Calculated properties

crystal; space group; functional; ρλ along the worst axis [×10⁻¹⁶ Ω m²]
hexagonal Hf₄AlAsN₂; #187; r2SCAN meta-GGA; 27.7